Computed values

[r²SCAN+U] MnSn(BO3)2 (R-3), temperature: 300 (remark: without scattering by spins): largest principal value of the r2SCAN+U BTE lattice thermal conductivity tensor at 300 K = 12.49 W/mK, average κL at 300 K without isotope scattering (r2SCAN+U, phonon BTE) = 11.34 W/mK, lattice thermal conductivity along the a axis at 300 K from the Boltzmann transport equation with r2SCAN+U = 12.49 W/mK, lattice thermal conductivity along the b axis at 300 K (BTE, r2SCAN+U) = 12.49 W/mK, r²SCAN+U Boltzmann transport lattice thermal conductivity κ_lat along [001] at 300 K = 8.12 W/mK
[r²SCAN+U] Na2CuAuO4 (P2/m), temperature: 300: largest principal value of the r2SCAN+U BTE lattice thermal conductivity tensor at 300 K = 28.19 W/mK, average κL at 300 K without isotope scattering (r2SCAN+U, phonon BTE) = 12.49 W/mK, Γ_4ph/Γ_total of heat-carrying phonons at 300 K (r2SCAN+U, BTE) = 13.9 %, Λ50 (r2SCAN+U phonon BTE, 300 K) = 21.2 nm, lattice thermal conductivity along the a axis at 300 K from the Boltzmann transport equation with r2SCAN+U = 3.18 W/mK, lattice thermal conductivity along the b axis at 300 K (BTE, r2SCAN+U) = 28.19 W/mK
[r²SCAN+U] Li2NiO3 (C2/m), temperature: 300: largest principal value of the r2SCAN+U BTE lattice thermal conductivity tensor at 300 K = 14.79 W/mK, average κL at 300 K without isotope scattering (r2SCAN+U, phonon BTE) = 12.11 W/mK, Γ_4ph/Γ_total of heat-carrying phonons at 300 K (r2SCAN+U, BTE) = 14.6 %, Λ50 (r2SCAN+U phonon BTE, 300 K) = 24.5 nm, lattice thermal conductivity along the a axis at 300 K from the Boltzmann transport equation with r2SCAN+U = 14.79 W/mK, lattice thermal conductivity along the b axis at 300 K (BTE, r2SCAN+U) = 13.49 W/mK
[r²SCAN+U] TiV2O7 (Pna21), temperature: 300: largest principal value of the r2SCAN+U BTE lattice thermal conductivity tensor at 300 K = 1.87 W/mK, average κL at 300 K without isotope scattering (r2SCAN+U, phonon BTE) = 1.76 W/mK, Γ_4ph/Γ_total of heat-carrying phonons at 300 K (r2SCAN+U, BTE) = 22.4 %, Λ50 (r2SCAN+U phonon BTE, 300 K) = 11.8 nm, lattice thermal conductivity along the a axis at 300 K from the Boltzmann transport equation with r2SCAN+U = 1.79 W/mK, lattice thermal conductivity along the b axis at 300 K (BTE, r2SCAN+U) = 1.87 W/mK